Computed values

MgPb3SnS5 [R3m, No. 160] by DFT-LDA -> V/N 22.9 Å^3/atom
BaZnCoF7 [P21/c] by r2SCAN+U -> V/N 13.2 Å^3/atom